Task: estimate the PBE0 result for C40 vanadium disilicide [P6_422].
Answer: cell volume (Z = 3) 111.1 Å³

Task: estimate the Stillinger-Weber (force field) result for Hg4Se3Te [P3m1].
Answer: cell volume V 235.7 Å³ and number of formula units Z 1

Q: What does DFT-r2SCAN give for Y2CuSn3 [Fmmm]?
A: The unit cell volume (48 atoms) is 1176 Å³.

Task: estimate the non-SCC DFTB (tight binding) result for silicon carbide [P6_3/mmc].
Answer: unit-cell volume 46.02 Å³ and number of formula units Z 2

Task: estimate the MACE-MPA-0 (machine-learned potential) result for NbTaCSi [P4/mmm].
Answer: volume of the conventional unit cell 55.51 Å³ and number of atoms in the cell 4

Q: What does DFT-r2SCAN give for NaMg2Zr5N4 [P-3m1]?
A: The unit cell volume (Z = 1) is 196.8 Å³ and the volume per atom is 16.40 Å³.

Task: estimate the MACE-MPA-0 (machine-learned potential) result for Zr2Ti2Nb2Ni9 [P1].
Answer: cell volume 208.6 Å³ and number of formula units Z 1

Q: What does DFT-r2SCAN give for SrPbO2 [Pmmn]?
A: The cell volume is 173.0 Å³, the number of atoms in the cell is 8 and the volume per atom is 21.63 Å³.